Crystal	Symmetry	Functional	Share of the lattice thermal conductivity that is tunnelling between modes in HSE06 at 300 K [%]	Ratio of the best direction's lattice thermal conductivity to the worst's at 300 K by the Boltzmann equation in HSE06	Lattice thermal conductivity in its worst direction at 300 K by the Boltzmann equation in HSE06 [W/(m K)]	Mean width of the phonons, as a share of their frequency, in HSE06 at 300 K [%]	Mean lattice thermal conductivity at 300 K by the Boltzmann equation in HSE06 [W/(m K)]
Mo₂SiO₈	P2/c	Boltzmann equation in the hybrid HSE06	6.34	1.53	7.11	1.5	8.38
CdSiN₂	Pna2₁	Boltzmann equation in the hybrid HSE06	0.94	1.19	25.27	0.8	27.83